DFT results

Crystal  Symmetry  Functional  Result
Ag1 O4 Te1  P21/c, No. 14  r²SCAN  Ag RMS displacement per axis at 0 K 0.036 Å; Te RMS displacement per axis at 0 K 0.028 Å; O RMS displacement per axis at 0 K 0.056 Å
FeGeF6  P-1  r2SCAN+U  Fe RMS displacement per axis at 0 K 0.044 Å; Ge RMS displacement per axis at 0 K 0.037 Å; F RMS displacement per axis at 0 K 0.064 Å
As1 Ni1 O4  I41md, No. 109  r2SCAN+U  Ni RMS displacement per axis at 0 K 0.034 Å; As RMS displacement per axis at 0 K 0.033 Å; O RMS displacement per axis at 0 K 0.052 Å
foordite tin niobate  -  r²SCAN  Sn RMS displacement per axis at 0 K 0.040 Å; Nb RMS displacement per axis at 0 K 0.032 Å; O RMS displacement per axis at 0 K 0.058 Å